Simulation summary

formula; symmetry; case; method; remark; result
SrGa2(P2O7)2; P-1; holes; HSE06 with spin–orbit coupling; The holes are so heavy that they may hop rather than move in bands, which the calculation assumes; "max. power factor/τ (T = 300 K) 8.4 ×10¹⁰ W/(m K² s); max. power factor/τ (T = 600 K) 12 ×10¹⁰ W/(m K² s); max. power factor/τ (T = 900 K) 12 ×10¹⁰ W/(m K² s)"
MoTe4Br; P-1; electrons; r²SCAN with spin–orbit coupling; The undoped crystal's own electrons and holes change the coefficient by 10 μV/K or more up to 10¹⁸ per cm³ at 900 K, and the second set's often at heavier doping and lower temperature too. Those values hang on the gap, and on giving electrons and holes the same relaxation time. r2SCAN usually makes a gap too narrow. HSE06 gives these bands a gap of 1.29 eV; "max. power factor/τ (T = 300 K) 15 ×10¹⁰ W/(m K² s); max. power factor/τ (T = 600 K) 33 ×10¹⁰ W/(m K² s); max. power factor/τ (T = 900 K) 40 ×10¹⁰ W/(m K² s)"
LiYSiO4; P2_1/c; negative charge carriers (e⁻); HSE06 with spin–orbit coupling; -; "max. power factor/τ (T = 300 K) 3.1 ×10¹⁰ W/(m K² s); max. power factor/τ (T = 600 K) 8.5 ×10¹⁰ W/(m K² s); max. power factor/τ (T = 900 K) 14 ×10¹⁰ W/(m K² s)"
Y3SbO7; Cmcm; negative charge carriers (e⁻); HSE06 with spin–orbit coupling; -; "max. power factor/τ (T = 300 K) 3.0 ×10¹⁰ W/(m K² s); max. power factor/τ (T = 600 K) 8.0 ×10¹⁰ W/(m K² s); max. power factor/τ (T = 900 K) 14 ×10¹⁰ W/(m K² s)"
BaP8; P-1; negative charge carriers (e⁻); HSE06 with spin–orbit coupling; -; "max. power factor/τ (T = 300 K) 9.1 ×10¹⁰ W/(m K² s); max. power factor/τ (T = 600 K) 21 ×10¹⁰ W/(m K² s)"
AgScCr2O8; I-4m2; hole-type charge carriers; HSE06 with spin–orbit coupling; -; "max. power factor/τ (T = 300 K) 5.3 ×10¹⁰ W/(m K² s); max. power factor/τ (T = 600 K) 9.2 ×10¹⁰ W/(m K² s); max. power factor/τ (T = 900 K) 9.2 ×10¹⁰ W/(m K² s)"
SrCuNb2O6F; I-4m2; holes; r²SCAN with spin–orbit coupling; "The undoped crystal's own electrons and holes change the coefficient by 10 μV/K or more up to 10²⁰ per cm³ at 300 K, up to 10²¹ at 600 K and up to 10²¹ at 900 K, and the second set's often at heavier doping and lower temperature too. Those values, of which some even have their sign reversed, hang on the gap, and on giving electrons and holes the same relaxation time. r2SCAN usually makes a gap too narrow. HSE06 gives these bands a gap of 1.28 eV; The holes are so heavy that they may hop rather than move in bands, which the calculation assumes"; "max. power factor/τ (T = 300 K) 5.3 ×10¹⁰ W/(m K² s); max. power factor/τ (T = 600 K) 3.3 ×10¹⁰ W/(m K² s)"
SnC2O4; C2/c; electrons; HSE06 with spin–orbit coupling; -; "max. power factor/τ (T = 300 K) 12 ×10¹⁰ W/(m K² s); max. power factor/τ (T = 600 K) 16 ×10¹⁰ W/(m K² s); max. power factor/τ (T = 900 K) 15 ×10¹⁰ W/(m K² s)"
ZnH4C4O4; C2/c; electrons; r²SCAN with spin–orbit coupling; -; "max. power factor/τ (T = 300 K) 13 ×10¹⁰ W/(m K² s); max. power factor/τ (T = 600 K) 22 ×10¹⁰ W/(m K² s); max. power factor/τ (T = 900 K) 26 ×10¹⁰ W/(m K² s)"
MgCd2O3; Cmc21; holes; r²SCAN with spin–orbit coupling; The undoped crystal's own electrons and holes change the coefficient by 10 μV/K or more up to 10¹⁸ per cm³ at 900 K, and the second set's often at heavier doping and lower temperature too. Those values hang on the gap, and on giving electrons and holes the same relaxation time. r2SCAN usually makes a gap too narrow. HSE06 gives these bands a gap of 2.27 eV; "max. power factor/τ (T = 300 K) 14 ×10¹⁰ W/(m K² s); max. power factor/τ (T = 600 K) 30 ×10¹⁰ W/(m K² s); max. power factor/τ (T = 900 K) 37 ×10¹⁰ W/(m K² s)"
Tl3NbS4; I-43m; electrons; r²SCAN with spin–orbit coupling; -; "max. power factor/τ (T = 300 K) 7.4 ×10¹⁰ W/(m K² s); max. power factor/τ (T = 600 K) 20 ×10¹⁰ W/(m K² s); max. power factor/τ (T = 900 K) 33 ×10¹⁰ W/(m K² s)"
cobalt phosphoselenide; P2_1/c; hole-type charge carriers; HSE06 with spin–orbit coupling; -; "max. power factor/τ (T = 300 K) 5.4 ×10¹⁰ W/(m K² s); max. power factor/τ (T = 600 K) 15 ×10¹⁰ W/(m K² s); max. power factor/τ (T = 900 K) 27 ×10¹⁰ W/(m K² s)"
Ba2ZrGeO6; Fm-3m; negative charge carriers (e⁻); r²SCAN with spin–orbit coupling; -; "max. power factor/τ (T = 300 K) 17 ×10¹⁰ W/(m K² s); max. power factor/τ (T = 600 K) 50 ×10¹⁰ W/(m K² s); max. power factor/τ (T = 900 K) 81 ×10¹⁰ W/(m K² s)"
sodium indate; R-3m; negative charge carriers (e⁻); HSE06 with spin–orbit coupling; -; "max. power factor/τ (T = 300 K) 2.3 ×10¹⁰ W/(m K² s); max. power factor/τ (T = 600 K) 6.4 ×10¹⁰ W/(m K² s); max. power factor/τ (T = 900 K) 12 ×10¹⁰ W/(m K² s)"
X1-lanthanum oxyorthosilicate; -; negative charge carriers (e⁻); r²SCAN with spin–orbit coupling; The electrons are so heavy that they may hop rather than move in bands, which the calculation assumes; "max. power factor/τ (T = 300 K) 2.9 ×10¹⁰ W/(m K² s); max. power factor/τ (T = 600 K) 3.2 ×10¹⁰ W/(m K² s); max. power factor/τ (T = 900 K) 3.0 ×10¹⁰ W/(m K² s)"
Zn4B6O13; I-43m; negative charge carriers (e⁻); r²SCAN with spin–orbit coupling; -; "max. power factor/τ (T = 300 K) 3.2 ×10¹⁰ W/(m K² s); max. power factor/τ (T = 600 K) 8.3 ×10¹⁰ W/(m K² s); max. power factor/τ (T = 900 K) 14 ×10¹⁰ W/(m K² s)"
C4H6ClLiO6; P-1; negative charge carriers (e⁻); r²SCAN with spin–orbit coupling; The electrons are so heavy that they may hop rather than move in bands, which the calculation assumes; "max. power factor/τ (T = 300 K) 8.1 ×10¹⁰ W/(m K² s); max. power factor/τ (T = 600 K) 11 ×10¹⁰ W/(m K² s); max. power factor/τ (T = 900 K) 11 ×10¹⁰ W/(m K² s)"
c-zirconium(IV) nitride; I-43d; hole-type charge carriers; HSE06 with spin–orbit coupling; -; "max. power factor/τ (T = 300 K) 9.8 ×10¹⁰ W/(m K² s); max. power factor/τ (T = 600 K) 30 ×10¹⁰ W/(m K² s); max. power factor/τ (T = 900 K) 54 ×10¹⁰ W/(m K² s)"
HgC12N6H8Br2; P-1; electrons; HSE06 with spin–orbit coupling; -; "max. power factor/τ (T = 300 K) 8.0 ×10¹⁰ W/(m K² s); max. power factor/τ (T = 600 K) 9.6 ×10¹⁰ W/(m K² s); max. power factor/τ (T = 900 K) 8.9 ×10¹⁰ W/(m K² s)"
Pb4Zr3TiO12; Cm; electrons; r²SCAN with spin–orbit coupling; -; "max. power factor/τ (T = 300 K) 6.7 ×10¹⁰ W/(m K² s); max. power factor/τ (T = 600 K) 16 ×10¹⁰ W/(m K² s); max. power factor/τ (T = 900 K) 20 ×10¹⁰ W/(m K² s)"
Au7P10I; P-31m; negative charge carriers (e⁻); r²SCAN with spin–orbit coupling; The undoped crystal's own electrons and holes change the coefficient by 10 μV/K or more up to 10¹⁸ per cm³ at 600 K and up to 10¹⁹ at 900 K, and the second set's often at heavier doping and lower temperature too. Those values hang on the gap, and on giving electrons and holes the same relaxation time. r2SCAN usually makes a gap too narrow. HSE06 gives these bands a gap of 0.83 eV; "max. power factor/τ (T = 300 K) 5.9 ×10¹⁰ W/(m K² s); max. power factor/τ (T = 600 K) 19 ×10¹⁰ W/(m K² s); max. power factor/τ (T = 900 K) 31 ×10¹⁰ W/(m K² s)"
MgZnTe2; Cm; negative charge carriers (e⁻); HSE06 with spin–orbit coupling; -; "max. power factor/τ (T = 300 K) 4.2 ×10¹⁰ W/(m K² s); max. power factor/τ (T = 600 K) 19 ×10¹⁰ W/(m K² s); max. power factor/τ (T = 900 K) 41 ×10¹⁰ W/(m K² s)"
ZnInGaTe4; I-4; hole-type charge carriers; r²SCAN with spin–orbit coupling; -; maximum PF/τ at room temperature with a Seebeck coefficient of at least 100 μV/K in magnitude 6.2 ×10¹⁰ W/(m K² s)
C8H10K4O13; C2; negative charge carriers (e⁻); HSE06 with spin–orbit coupling; The electrons are so heavy that they may hop rather than move in bands, which the calculation assumes; "max. power factor/τ (T = 300 K) 4.2 ×10¹⁰ W/(m K² s); max. power factor/τ (T = 600 K) 4.6 ×10¹⁰ W/(m K² s); max. power factor/τ (T = 900 K) 4.4 ×10¹⁰ W/(m K² s)"